DFT results

zirconium molybdate [C2/c, No. 15] by DFT-PBEsol => conventional cell volume (44 atoms) 566.9 Å³
MgCu2HfTe4 [I-42m, No. 121] by PET-OMat-S+D3(BJ) (machine-learned potential) => conventional cell volume 465.5 Å³, number of formula units Z 2
MnBr2 [I-42d] by r²SCAN+U+rVV10 => conventional cell volume 369.6 Å³, number of formula units Z 4, volume per atom 30.80 Å³
Ti4Hf2Ir4Co2Al3Ga [Fmm2, No. 42] by PET-OMat-S (machine-learned potential) (remark: doubtful: it relaxed to a cell whose proportions differ from the given one's by over 8%) => conventional cell volume 971.8 Å³, number of formula units Z 4, volume per atom 15.18 Å³
LiCuNpSe3 [Cmcm, No. 63] by DFT (r2SCAN) => conventional cell volume 550.6 Å³, number of formula units Z 4
BaMg2S3 [P-3m1, No. 164] by PET-OMat-S (machine-learned potential) => conventional cell volume (6 atoms) 135.0 Å³
copper(II) nitrate [Cmc2_1, No. 36] by r²SCAN+U+rVV10 => conventional cell volume (72 atoms) 905.0 Å³
CaCu3Re4O12 [Im-3, No. 204] by r²SCAN+U => conventional cell volume 425.6 Å³, number of formula units Z 2
PtTe [R3m, No. 160] by OFR2 => conventional cell volume (hexagonal axes) 399.7 Å³, number of formula units Z 9, volume per atom 22.20 Å³
La3O4 [P-3m1, No. 164] by DFT (r2SCAN) => conventional cell volume 258.0 Å³, number of formula units Z 2
aluminum by vdW-DF3-opt2 => conventional cell volume 65.56 Å³, number of atoms in the cell 4, volume per atom 16.39 Å³
K3CrMo2O6 [C2/m, No. 12] by DFT (r2SCAN) (remark: not the ground state; doubtful: the cell isn't fully relaxed) => conventional cell volume (24 atoms) 303.0 Å³, volume per atom 12.63 Å³
V12InAl3 [Pmmm] by DFT (r2SCAN) => conventional cell volume (16 atoms) 234.2 Å³
Na12Co4NbO4(CO3)4(PO4)3 [P1] by r²SCAN+U => conventional cell volume 616.7 Å³, number of atoms in the cell 52
Ti5PtZn2 [I4/mmm, No. 139] by DFT-PBEsol => conventional cell volume 243.5 Å³, number of formula units Z 2
La5Ga2 [Ibam, No. 72] by MACE-MPA-0 (machine-learned potential) => conventional cell volume (Z = 4) 849.3 Å³, volume per atom 30.33 Å³